Simulation summary

At the r2SCAN level, Mn8N (space group I4/mmm, No. 139) shows a μ_0M_s of 0.024 T and a DOS spin polarization at E_F of -6 %.
According to r2SCAN shifted to the HSE06 gap, CaTaAsO6 (space group P-31c) has a long-wavelength refractive index of 1.92, a high-frequency dielectric constant of 3.68, an index of refraction at 589 nm of 1.95, a long-wavelength birefringence of 0.131, a Δn at 589 nm of 0.143 and an Abbe's number of 37.